First-principles data

With SOGGA11, we obtain for Zr2AuZn3 (space group R-3m) a 589 nm reflectivity of 53.22 %, a real refractive index (589 nm) of 2.519, an extinction coefficient κ (λ = 589 nm) of 3.025, a real refractive index (193 nm) of 1.072 and an extinction coefficient κ (λ = 193 nm) of 2.291.
Calculations on CaZnCdSO6 (space group R3) with HSE06+BSE yield a 589 nm reflectivity of 11.36 % and a real refractive index (589 nm) of 2.017.
Calculations on Cu10AlPt (space group P-62m) with r2SCAN yield a 589 nm reflectivity of 69.39 %, an extinction coefficient κ (λ = 589 nm) of 3.894, a real refractive index (193 nm) of 1.198 and an extinction coefficient κ (λ = 193 nm) of 1.693.
Calculations on VNi2Si (space group P21/m) with r2SCAN yield a 589 nm reflectivity of 58.40 %, a real refractive index (589 nm) of 3.563, an extinction coefficient κ (λ = 589 nm) of 3.666, a real refractive index (193 nm) of 1.809 and an extinction coefficient κ (λ = 193 nm) of 1.958.
With GW (G0W0 from r2SCAN), we obtain for Bi2SiN2O2 (space group P-3m1) a 589 nm reflectivity of 25.46 %, a real refractive index (589 nm) of 3.035, an extinction coefficient κ (λ = 589 nm) of 0.065, a real refractive index (193 nm) of 2.086 and an extinction coefficient κ (λ = 193 nm) of 1.635.
Calculations on VW2 (space group P21/m) with rMS-RPBEl yield a 589 nm reflectivity of 57.06 %, an extinction coefficient κ (λ = 589 nm) of 3.517, a real refractive index (193 nm) of 1.144 and an extinction coefficient κ (λ = 193 nm) of 3.127.